First-principles data

r²SCAN+rVV10 predicts that cesium magnesium chloride (CsMgCl3) (R-3m, #166) has a total spin moment of 0.00 μB/formula unit.

r2SCAN gives Sr3RuFeO6 (R-3c) (remark: another spin order may be lower) a net moment of 6.00 μB/formula unit.

PBEsol gives intermetallic Zr2TiAl (Fm-3m, #225) a magnetic moment of 1.52 μB/formula unit.

PBEsol gives D019 Fe3Ge (P63/mmc, #194) a total spin moment of 6.21 μB/formula unit.

PBE+D3(BJ) predicts that chromium molybdenum sulfide (Cr2MoS6) (C2/m, #12) (remark: another spin order may be lower) has a magnetic moment per formula unit of 2.38 μB.

PBE gives calcium gold nickel germanide (Ca6Au14NiGe7) (Pm, #6) a net magnetic moment per formula unit of 0.00 μB.

r2SCAN gives chalcopyrite AlCuS2 a magnetic moment of 0.00 μB/formula unit.

r²SCAN+SOC predicts that magnesium iron oxide (MgFeO4) (Pnc2, #30) (remark: another spin order may be lower) has a magnetic moment of 2.00 μB/formula unit.

r2SCAN predicts that actinium arsenide (Ac3As) (P-6m2, #187) has a total spin moment per formula unit of 0.00 μB.

r2SCAN predicts that hafnium tin oxide (HfSnO4) (P2/c, #13) has a net magnetic moment per formula unit of 0.00 μB.

r2SCAN predicts that SSeSi6Ti4 (Amm2, #38) has a magnetic moment per formula unit of 0.00 μB.

PBEsol gives B4Ca2Fe4NO (Cmmm, #65) (remark: another spin order may be lower) a total magnetic moment of 4.78 μB per formula unit.

r2SCAN predicts that lanthanum chromium platinum arsenide (La2CrPt3As4) (P-4m2, #115) has a total spin moment per formula unit of 0.00 μB.

r2SCAN predicts that Ca4LaSbTe4 (Cmmm, #65) has a net magnetic moment per formula unit of 0.00 μB.

r2SCAN predicts that Sb16Si9Zn7 (P-4, #81) has a net magnetic moment per formula unit of 0.00 μB.

PBEsol gives osmium aluminum silicide (Os4AlSi3) (P4/mmm, #123) a magnetic moment per formula unit of 0.00 μB.